Calculated properties

crystal & symmetry & case & functional & n-type Seebeck coefficient S (n = 10²¹ cm⁻³, T = 600 K, τ⁻¹ ∝ DOS) [uV/K] & Seebeck coefficient α with DOS-proportional scattering at a p-type doping level of 10²¹ cm⁻³ and 600 K [uV/K] \\
\hline
RbCu$_{3}$O$_{2}$ & P$\bar{3}$m1, No. 164 & temperature: 600, bands: hse06, doping: 21 & Boltzmann transport with scattering in proportion to the density of states (r2SCAN's bands fitted to HSE06's, with spin-orbit coupling) & -59 & 93 \\